Calculated properties

Crystal	Space group	Method	Highest Γ-point phonon frequency including LO-TO splitting [cm-1]	LO phonon frequency at Γ [cm-1]	measured
AlSb	F-43m	PBE0	341	341	zone-centre LO phonon 42.1 meV, or 340 cm⁻¹ (single crystal, 300 K, p-type, infrared reflectivity)